Task: estimate the a learned potential, harmonic, on a structure that the potential relaxed and DFT didn't result for NiCoO2 in R-3m, no. 166.
Answer: ω_upper/ω_lower of the lowest phonon gap (MLIP, 1 if none) 1, MLIP zero-point energy E_ZPE 57.4 meV/atom and vibrational entropy at 298 K by a learned potential 79.2 J/(mol K)

Task: estimate the PBEsol, quasi-harmonic to first order, at constant pressure result for AsTe in Fm-3m, no. 225.
Answer: constant-pressure heat capacity at 300 K calculated with PBEsol 51.8 J/(mol K)

Task: estimate the self-consistent phonons (a learned potential corrected by PBEsol, on DFT's structure as the potential relaxed it when warm) result for CaRhBeSi2 in P4/nmm, no. 129 (temperature: 300).
Answer: vibrational entropy at 300 K by SCPH in a potential corrected to PBEsol 114.0 J/(mol K)

Q: What does PBEsol, quasi-harmonic to first order, at constant pressure give for Sc4Pt7Ga6 in Im-3m, no. 229?
A: The constant-pressure heat capacity at 300 K calculated with PBEsol is 413 J/(mol K).

Task: estimate the PBEsol, quasi-harmonic to first order, at constant pressure result for BaNdBi6 in Fm-3m.
Answer: constant-pressure heat capacity at 300 K calculated with PBEsol 212.0 J/(mol K)

Task: estimate the PET-MAD, harmonic (on a structure that the potential relaxed and DFT didn't) result for SrPt4Si4 in I422 (element: Sr).
Answer: ω_upper/ω_lower of the lowest phonon gap (MLIP, 1 if none) 1.24, MLIP zero-point energy E_ZPE 35.0 meV/atom, vibrational entropy at 298 K by a learned potential 305.1 J/(mol K), harmonic heat capacity at 298 K by a learned potential 205.2 J/(mol K), Sr-projected average phonon frequency ⟨ω⟩ (ML potential) 128 cm-1 and rms displacement of Sr along one axis at 298 K from a machine-learned potential 0.090 Å

Task: estimate the PBEsol, harmonic result for AuInO2 in P63/mmc, no. 194.
Answer: vibrational contribution to the entropy at T = 298 K from DFT-PBEsol 109.2 J/(mol K), min ωph(q) over cell-doubling q (PBEsol, < 0 if imaginary) 18 cm-1, ω_max(Γ) (PBEsol, no NAC) 654 cm-1, PBEsol mean phonon frequency ⟨ω⟩ 285 cm-1, ZPE (PBEsol) 53.0 meV/atom and ratio of top to bottom frequency of the first phononic bandgap calculated with PBEsol (set to 1 when there is no gap) 1.23

Q: What does PBEsol give for CsK3H4 in Pm-3m, no. 221 (remark: doubtful)?
A: The average linear thermal expansion coefficient at 300 K is 41.98 ppm/°C, the Gruneisen gamma at 300 K is 1.255, the molar heat capacity at constant pressure and 300 K is 166.40 J/(mol K) and the S at 298.15 K is 239.44 J/(mol K).

Q: What does PBEsol give for ZrTaC2 in R-3m, no. 166?
A: The S at 298.15 K is 73.20 J/(mol K).

Task: estimate the PET-OMAD-S (machine-learned potential) result for MoPt2-type VPt2 in Immm.
Answer: frequency of the lowest Γ-point optical mode (negative values denote imaginary frequencies) 108.2 cm-1, average linear thermal expansion coefficient at 300 K 8.221 ppm/°C, Gruneisen gamma at 300 K 2.324, molar heat capacity at constant pressure and 300 K 72.12 J/(mol K) and S at 298.15 K 101.64 J/(mol K)

Q: What does PET-OMAD, quasi-harmonic to first order, at constant pressure, on a structure that the potential relaxed and DFT didn't give for Y2CoAlO6 in R-3, no. 148?
A: The heat capacity at constant pressure at 300 K by a learned potential is 192 J/(mol K).

Task: estimate the PBEsol result for RbK3I4 in Pm-3m, no. 221.
Answer: average linear thermal expansion coefficient at 300 K 42.18 ppm/°C, Gruneisen gamma at 300 K 1.631, molar heat capacity at constant pressure and 300 K 209.68 J/(mol K) and S at 298.15 K 441.04 J/(mol K)

Q: What does PET-MAD, harmonic, at constant volume, on a structure that the potential relaxed and DFT didn't give for TlAg5CdSe4 in Cm, no. 8 (element: Tl)?
A: The harmonic heat capacity at 298 K by a learned potential is 268 J/(mol K).

Task: estimate the PET-OMAD-S (machine-learned potential) result for LuNi2B2C (lutetium nickel borocarbide) in I4/mmm, no. 139.
Answer: frequency of the lowest Γ-point optical mode (negative values denote imaginary frequencies) 109.2 cm-1, average linear thermal expansion coefficient at 300 K 7.823 ppm/°C, Gruneisen gamma at 300 K 1.464, molar heat capacity at constant pressure and 300 K 115.44 J/(mol K) and S at 298.15 K 125.52 J/(mol K)

Q: What does r2SCAN, harmonic give for Na2Sr2Ti4VSi2O16(PO4) in C2, no. 5?
A: The upper bound over lower bound of the lowest forbidden phonon frequency range (DFT-r2SCAN, 1 if there is none) is 1, the r2SCAN ZPE is 77.4 meV/atom and the r²SCAN-calculated S_vib at 298 K is 573 J/(mol K).

Task: estimate the PET-OMAD, quasi-harmonic to first order, at constant pressure (on a structure that the potential relaxed and DFT didn't) result for MgTi3ON3 in P4/mmm, no. 123.
Answer: heat capacity at constant pressure at 300 K by a learned potential 148.8 J/(mol K)